Computed values

H8SiBC4N (P-1, No. 2) by r2SCAN+D4 → cell volume V (Z = 2) 290.4 Å³
Ga2AlN3 (P3m1) by PET-MAD-S 1.6+D3(BJ) (machine-learned potential) → cell volume V 65.77 Å³, number of formula units Z 1, volume per atom 10.96 Å³
Mo2CrRbO8 (P-3, No. 147) by PBE+U → cell volume V 219.5 Å³, number of formula units Z 1, volume per atom 18.29 Å³
AlZn3Ag4 (P4/mmm, No. 123) by DFT (r2SCAN) → cell volume V 125.4 Å³, number of atoms in the cell 8